Simulation summary

HSE06 hybrid DFT gives Ge on Zr's site in amorphous ZrO2 (mean over sites) (remark: this method missed its lab check; a learned potential made the glass; only 3 of 6 sites gave a value) a vertical level position in the gap measured from EV, charge change +1 to 0 of 2.48 eV and a vertical defect level below Ec, charge state +1 to 0 of 2.65 eV.

HSE06 hybrid DFT predicts that Se incorporated on the Al site in a-O0.6Al0.4 (mean value for the sites sampled) (remark: this method missed its lab check; a learned potential made the glass) has a vertical level position in the gap measured from EV, charge change +3 to +2 of 3.23 eV, a vertical defect level below Ec, charge state +3 to +2 of 2.27 eV, a vertical level position in the gap measured from EV, charge change +2 to +1 of 2.14 eV, a vertical defect level below Ec, charge state +2 to +1 of 3.33 eV, a vertical level position in the gap measured from EV, charge change 0 to +1 of 0.65 eV and a vertical defect level below Ec, charge state 0 to +1 of 4.82 eV.